Calculated properties

compound; symmetry; system; theory; valence band maximum below the vacuum level [eV]
Tl5Te2Cl; I4/mcm; (101) surface, ending in half a plane of Tl over Te, Tl, Cl, Tl, Te and 3 Tl, from the bulk band edges; r²SCAN+rVV10; 3.83
LiAsO3 (lithium metaarsenate); No. 15; (100) face, top layer half a plane of Li, then O, from the bulk band edges; HSE06; 7.72